Calculated properties

| Crystal | Space group | Method | Formation enthalpy [eV per atom] |
|---|---|---|---|
| Al$_{5}$Ru | I4/mcm, #140 | r2SCAN | -0.35 |
| C$_{4}$H$_{8}$N$_{2}$O$_{4}$ | C2/m, #12 | rVV10 | -0.61 |
| PaNi3 | P63/mmc | r2SCAN | -0.37 |
| ordered Hg$_{0.5}$Cd$_{0.5}$Te | R3m, #160 | r2SCAN+rVV10 | -0.34 |